DFT results

| formula | space group | theory | result |
|---|---|---|---|
| BeTeO4 | I-4 | LAK | unit cell volume (12 atoms) 178.6 Å³ |
| lanthanum copper oxysulfide (LaCuOS) | P4/nmm | LAK | unit cell volume (8 atoms) 141.0 Å³ |
| LiScPdGe | F-43m | r2SCAN meta-GGA | unit cell volume (Z = 4) 244.5 Å³ |
| Nb2CS MAX phase | - | DFT (PBEsol) | unit cell volume 106.7 Å³; number of formula units Z 2; volume per atom 13.34 Å³ |
| Al4LaSi3 | P-3 | DFT (PBEsol) | unit cell volume 990.7 Å³; number of atoms in the cell 48 |
| CuV2 | Fmmm | r2SCAN meta-GGA | unit cell volume 151.8 Å³; number of atoms in the cell 12 |
| ZrTaSn2O6 | R3m | r2SCAN meta-GGA | unit cell volume (hexagonal axes, Z = 3) 423.0 Å³ |
| Tm2Si2O7 | C2/m | r2SCAN meta-GGA | unit cell volume 276.5 Å³; number of formula units Z 2; volume per atom 12.57 Å³ |
| WZ indium monophosphide | - | WC | unit cell volume (4 atoms) 101.1 Å³ |
| TlLi2 | P6/mmm | r2SCAN meta-GGA | unit cell volume 57.12 Å³; number of formula units Z 1; volume per atom 19.04 Å³ |
| GaPd2MgSr | I-4m2 | PET-OMAD-S (machine-learned potential) | unit cell volume 203.7 Å³; number of formula units Z 2; volume per atom 20.37 Å³ |
| InPd4Ba4 | P4_2/n | r2SCAN meta-GGA | unit cell volume 560.0 Å³; number of formula units Z 2 |